Calculated properties

## chalcopyrite MgSnAs₂, temperature: 300, doping: 20
r2SCAN's bands with HSE06's correction to the gap (with spin-orbit coupling) results
calculated signed energy gap E_g including SOC (negative for overlapping bands): 1.08 eV